Compound, Space group, Functional, Result
Y₂PtGeSi, C2/m, r²SCAN, Ge 4p PDOS per atom integrated over occupied states 3.1; Ge 4p-band center vs. EF (occupied states) -2.83 eV; Si 3p PDOS per atom integrated over occupied states 3.0; Si 3p-band center vs. EF (occupied states) -3.54 eV
SrYb₂SbBr₃, P4/mmm, r2SCAN+rVV10, Sb 5p PDOS per atom integrated over occupied states 4.3; occupied Sb 5p band center relative to the valence band maximum -2.61 eV; Br 4p PDOS per atom integrated over occupied states 5.5; occupied Br 4p band center relative to the valence band maximum -5.45 eV
intermetallic Ca₅LaAg₆, Cmmm, r²SCAN, La 5d PDOS per atom integrated over occupied states 2.9; La 5d-band center vs. EF (occupied states) -1.60 eV; La 4f PDOS per atom integrated over occupied states 0.1; La 4f-band center vs. EF (occupied states) -1.99 eV; Ag 4d PDOS per atom integrated over occupied states 9.9; Ag 4d-band center vs. EF (occupied states) -5.02 eV
intermetallic Ti₃RhZn₂, P4mm, r²SCAN, Ti 3d PDOS per atom integrated over occupied states 3.0; Ti 3d-band center vs. EF (occupied states) -1.61 eV; Rh 4d PDOS per atom integrated over occupied states 8.5; Rh 4d-band center vs. EF (occupied states) -3.10 eV; Zn 3d PDOS per atom integrated over occupied states 9.9; Zn 3d-band center vs. EF (occupied states) -7.37 eV